Computed values

Rb2Cu2ZrSe4 (rubidium copper zirconium selenide) (space group C2/m, no. 12) was studied in r2SCAN+rVV10, where its energy above the hull (EAH) equals 0.0 meV per atom, its E_coh equals 4.13 eV/atom, its total density of states (TDOS) at EF equals 0.06 per eV per atom, its bare Sommerfeld coefficient equals 1.26 mJ/(mol K²) and its density equals 5.39 g/cm^3.
Within r2SCAN meta-GGA, Ni5As (nickel arsenide) (space group C2/m, no. 12) is found to have an energy above the hull (EAH) of 64 meV per atom, an E_coh of 4.42 eV/atom, a total density of states (TDOS) at EF of 0.99 per eV per atom, a bare Sommerfeld coefficient of 14.04 mJ/(mol K²) and a density of 9.31 g/cm^3.
the Sr-Ga-Al compound Sr2GaAl7 (space group P-4m2, no. 115) was studied in r2SCAN meta-GGA, where its energy above the hull (EAH) equals 23 meV per atom, its E_coh equals 3.44 eV/atom, its total density of states (TDOS) at EF equals 0.22 per eV per atom, its bare Sommerfeld coefficient equals 5.1 mJ/(mol K²) and its density equals 3.26 g/cm^3.
Within r2SCAN meta-GGA, the Y-Ag-Zn compound YAgZn2 (space group Cmcm, no. 63) is found to have an energy above the hull (EAH) of 47 meV per atom, an E_coh of 2.81 eV/atom, a total density of states (TDOS) at EF of 0.66 per eV per atom, a bare Sommerfeld coefficient of 6.20 mJ/(mol K²) and a density of 7.17 g/cm^3.
Ta6W3Ru (space group P21/m) was studied in r2SCAN meta-GGA, where its energy above the hull (EAH) equals 13 meV per atom, its E_coh equals 7.98 eV/atom, its total density of states (TDOS) at EF equals 0.52 per eV per atom, its bare Sommerfeld coefficient equals 12.3 mJ/(mol K²), its density equals 17.21 g/cm^3 and its energy of formation including the spin-orbit interaction equals -0.186 eV/atom.
Within r2SCAN meta-GGA, ScGe (scandium germanide) (space group Cmcm, no. 63) is found to have an energy above the hull (EAH) of 39 meV per atom, an E_coh of 4.81 eV/atom, a total density of states (TDOS) at EF of 0.53 per eV per atom, a bare Sommerfeld coefficient of 2.48 mJ/(mol K²) and a density of 5.10 g/cm^3.
Within r2SCAN meta-GGA, the Ti-Cu-Zn-Sn compound TiCuZnSn (space group Pmmm, no. 47) is found to have an energy above the hull (EAH) of 45 meV per atom, an E_coh of 3.52 eV/atom, a total density of states (TDOS) at EF of 0.40 per eV per atom, a bare Sommerfeld coefficient of 3.76 mJ/(mol K²), a density of 7.72 g/cm^3 and an energy of formation including the spin-orbit interaction of -0.194 eV/atom.
Within r2SCAN+rVV10, CsFeTiSe3 (cesium iron titanium selenide) (space group P21/m, no. 11) is found to have an energy above the hull (EAH) of 31 meV per atom, an E_coh of 4.26 eV/atom, a total density of states (TDOS) at EF of 0.27 per eV per atom, a bare Sommerfeld coefficient of 3.78 mJ/(mol K²) and a density of 5.05 g/cm^3.
Within r2SCAN meta-GGA, Ba2Pd2Ga (space group Immm) is found to have an energy above the hull (EAH) of 49 meV per atom, an E_coh of 3.63 eV/atom, a total density of states (TDOS) at EF of 0.61 per eV per atom, a bare Sommerfeld coefficient of 7.20 mJ/(mol K²) and a density of 6.88 g/cm^3.
Within r2SCAN meta-GGA, Heusler AgAuZn2 is found to have an energy above the hull (EAH) of 0.0 meV per atom, an E_coh of 2.47 eV/atom, a total density of states (TDOS) at EF of 0.23 per eV per atom, a bare Sommerfeld coefficient of 2.16 mJ/(mol K²), a density of 11.66 g/cm^3 and an energy of formation including the spin-orbit interaction of -0.167 eV/atom.
Zn8As5P (space group F-43m, no. 216) was studied in r2SCAN meta-GGA, where its energy above the hull (EAH) equals 91 meV per atom, its E_coh equals 2.25 eV/atom, its total density of states (TDOS) at EF equals 0.35 per eV per atom, its bare Sommerfeld coefficient equals 11.6 mJ/(mol K²) and its density equals 5.45 g/cm^3.
Within r2SCAN meta-GGA, Sc2PuS4 (scandium plutonium sulfide) (space group Cmcm, no. 63) is found to have an energy above the hull (EAH) of 2 meV per atom, an E_coh of 5.51 eV/atom, a total density of states (TDOS) at EF of 0.43 per eV per atom, a bare Sommerfeld coefficient of 7.07 mJ/(mol K²), a density of 5.28 g/cm^3 and an energy of formation including the spin-orbit interaction of -2.190 eV/atom.
Within r2SCAN meta-GGA, the Ba-Pd-Au compound BaPd3Au2 (space group P6/mmm, no. 191) is found to have an energy above the hull (EAH) of 0.0 meV per atom, an E_coh of 4.06 eV/atom, a total density of states (TDOS) at EF of 0.51 per eV per atom, a bare Sommerfeld coefficient of 7.20 mJ/(mol K²), a density of 11.47 g/cm^3 and an energy of formation including the spin-orbit interaction of -0.525 eV/atom.
Within r2SCAN meta-GGA, CdMnSnS4 (cadmium manganese tin sulfide) (space group Imma, no. 74) is found to have an energy above the hull (EAH) of 17 meV per atom, an E_coh of 3.51 eV/atom, a total density of states (TDOS) at EF of 0.06 per eV per atom, a bare Sommerfeld coefficient of 1.05 mJ/(mol K²), a density of 4.42 g/cm^3 and an energy of formation including the spin-orbit interaction of -0.742 eV/atom.
alpha-Co3Sn2 was studied in r2SCAN meta-GGA, where its energy above the hull (EAH) equals 96 meV per atom, its E_coh equals 4.04 eV/atom, its total density of states (TDOS) at EF equals 0.63 per eV per atom, its bare Sommerfeld coefficient equals 7.45 mJ/(mol K²), its density equals 8.98 g/cm^3 and its energy of formation including the spin-orbit interaction equals 0.098 eV/atom. As measured, Co3Sn2 (NiAs type, P63/mmc) has a formation enthalpy of -56.4 kJ/mol (298 K).
the Zr-Cu-Zn compound Zr3CuZn2 (space group P4/mmm, no. 123) was studied in r2SCAN meta-GGA, where its energy above the hull (EAH) equals 33 meV per atom, its E_coh equals 4.22 eV/atom, its total density of states (TDOS) at EF equals 0.90 per eV per atom, its bare Sommerfeld coefficient equals 12.72 mJ/(mol K²) and its density equals 7.20 g/cm^3.
Within r2SCAN meta-GGA, the Zr-Ni-Au-Al compound Zr2Ni3AuAl2 (space group P3m1, no. 156) is found to have an energy above the hull (EAH) of 6 meV per atom, an E_coh of 5.14 eV/atom, a total density of states (TDOS) at EF of 0.28 per eV per atom, a bare Sommerfeld coefficient of 5.36 mJ/(mol K²), a density of 8.19 g/cm^3 and an energy of formation including the spin-orbit interaction of -0.663 eV/atom.
Within r2SCAN meta-GGA, the Ca-Mg-Ir-Sn compound Ca2MgIr2Sn3 (space group Cm, no. 8) is found to have an energy above the hull (EAH) of 0.0 meV per atom, an E_coh of 4.35 eV/atom, a total density of states (TDOS) at EF of 0.42 per eV per atom, a bare Sommerfeld coefficient of 7.92 mJ/(mol K²), a density of 7.89 g/cm^3 and an energy of formation including the spin-orbit interaction of -0.601 eV/atom.
Ca3Sn5 (space group Cmcm) was studied in r2SCAN meta-GGA, where its energy above the hull (EAH) equals 47 meV per atom, its E_coh equals 3.37 eV/atom, its total density of states (TDOS) at EF equals 0.36 per eV per atom, its bare Sommerfeld coefficient equals 6.80 mJ/(mol K²), its density equals 5.23 g/cm^3 and its energy of formation including the spin-orbit interaction equals -0.552 eV/atom.
Within r2SCAN meta-GGA, the Ta-Ni-Sn compound TaNi12Sn3 (space group P4/mmm, no. 123) is found to have an energy above the hull (EAH) of 0.0 meV per atom, an E_coh of 4.79 eV/atom, a total density of states (TDOS) at EF of 0.22 per eV per atom, a bare Sommerfeld coefficient of 8.3 mJ/(mol K²), a density of 10.39 g/cm^3 and an energy of formation including the spin-orbit interaction of -0.194 eV/atom.
La6Ag2O (lanthanum silver oxide) (space group P21/c, no. 14) was studied in r2SCAN meta-GGA, where its energy above the hull (EAH) equals 47 meV per atom, its E_coh equals 4.33 eV/atom, its total density of states (TDOS) at EF equals 0.85 per eV per atom, its bare Sommerfeld coefficient equals 17.91 mJ/(mol K²) and its density equals 6.60 g/cm^3.
Within r2SCAN meta-GGA, the Ti-W-Ru compound Ti2WRu (space group P4/mmm, no. 123) is found to have an energy above the hull (EAH) of 81 meV per atom, an E_coh of 6.28 eV/atom, a total density of states (TDOS) at EF of 0.72 per eV per atom, a bare Sommerfeld coefficient of 6.76 mJ/(mol K²), a density of 10.45 g/cm^3 and an energy of formation including the spin-orbit interaction of -0.371 eV/atom.
the Ta-Nb compound Ta10Nb (space group C2/m, no. 12) was studied in r2SCAN meta-GGA, where its energy above the hull (EAH) equals 9 meV per atom, its E_coh equals 7.82 eV/atom, its total density of states (TDOS) at EF equals 1.24 per eV per atom, its bare Sommerfeld coefficient equals 32.2 mJ/(mol K²), its density equals 15.91 g/cm^3 and its energy of formation including the spin-orbit interaction equals -0.001 eV/atom.
Within r2SCAN meta-GGA, the Nb-Ni-Cu compound NbNiCu (space group P6/mmm, no. 191) is found to have an energy above the hull (EAH) of 66 meV per atom, an E_coh of 5.07 eV/atom, a total density of states (TDOS) at EF of 0.80 per eV per atom, a bare Sommerfeld coefficient of 5.67 mJ/(mol K²) and a density of 9.05 g/cm^3.
FeRhSb4 (space group P-1) was studied in r2SCAN meta-GGA, where its energy above the hull (EAH) equals 90 meV per atom, its E_coh equals 3.59 eV/atom, its total density of states (TDOS) at EF equals 0.45 per eV per atom, its bare Sommerfeld coefficient equals 6.36 mJ/(mol K²), its density equals 8.24 g/cm^3 and its energy of formation including the spin-orbit interaction equals -0.203 eV/atom.
Sc6Pt2O (scandium platinum oxide) (space group P21/c, no. 14) was studied in r2SCAN meta-GGA, where its energy above the hull (EAH) equals 38 meV per atom, its E_coh equals 5.66 eV/atom, its total density of states (TDOS) at EF equals 0.29 per eV per atom, its bare Sommerfeld coefficient equals 6.21 mJ/(mol K²), its density equals 6.74 g/cm^3 and its energy of formation including the spin-orbit interaction equals -1.392 eV/atom.
Pt3Zn2 (space group P4/mmm) was studied in r2SCAN meta-GGA, where its energy above the hull (EAH) equals 22 meV per atom, its E_coh equals 4.50 eV/atom, its total density of states (TDOS) at EF equals 0.39 per eV per atom, its bare Sommerfeld coefficient equals 4.65 mJ/(mol K²), its density equals 16.54 g/cm^3 and its energy of formation including the spin-orbit interaction equals -0.477 eV/atom.
Sc2RhGeSi (space group C2/m, no. 12) was studied in r2SCAN meta-GGA, where its energy above the hull (EAH) equals 5 meV per atom, its E_coh equals 5.47 eV/atom, its total density of states (TDOS) at EF equals 0.48 per eV per atom, its bare Sommerfeld coefficient equals 5.65 mJ/(mol K²) and its density equals 5.62 g/cm^3.
the Ba-Co-Ga compound BaCoGa3 (space group Pm-3m, no. 221) was studied in r2SCAN meta-GGA, where its energy above the hull (EAH) equals 96 meV per atom, its E_coh equals 3.39 eV/atom, its total density of states (TDOS) at EF equals 0.22 per eV per atom, its bare Sommerfeld coefficient equals 2.55 mJ/(mol K²) and its density equals 6.56 g/cm^3.
the Ca-Sc-Mg compound CaScMg4 (space group C2/m, no. 12) was studied in r2SCAN meta-GGA, where its energy above the hull (EAH) equals 67 meV per atom, its E_coh equals 2.18 eV/atom, its total density of states (TDOS) at EF equals 0.59 per eV per atom, its bare Sommerfeld coefficient equals 8.34 mJ/(mol K²) and its density equals 1.98 g/cm^3.
TiCr3Ga2C2 (titanium chromium gallium carbide) (space group P3m1, no. 156) was studied in r2SCAN meta-GGA, where its energy above the hull (EAH) equals 44 meV per atom, its E_coh equals 4.79 eV/atom, its total density of states (TDOS) at EF equals 0.33 per eV per atom, its bare Sommerfeld coefficient equals 6.24 mJ/(mol K²) and its density equals 6.19 g/cm^3.
Within r2SCAN meta-GGA, rock-salt NdS is found to have an energy above the hull (EAH) of 0.0 meV per atom, a total density of states (TDOS) at EF of 0.45 per eV per atom, a bare Sommerfeld coefficient of 2.12 mJ/(mol K²) and a density of 6.15 g/cm^3. In experiments on it, the Sommerfeld coefficient is 3.56 mJ/(mol K²) (NaCl type, separated from specific heat at medium temperatures) and the density is 6.23 g/cm³ (x-ray).